Computed values

| Compound | Space group | Theory | Main EELS peak energy (TDDFT) [eV] |
|---|---|---|---|
| AlSiCN | Pmn21 | time-dependent r²SCAN | 22.2 |
| MoRe3B4 | P3m1 | time-dependent r²SCAN | 27.1 |